Computed values

## monoclinic ScInN$_{2}$ (No. 6)
PET-OMat-S (machine-learned potential) results
volume of the unit cell (12 atoms): 147.4 Å³

## cubic Sc$_{8}$Mg$_{3}$ZnGa$_{4}$ (No. 221)
DFT (r2SCAN) results
cell volume V (16 atoms): 316.7 Å³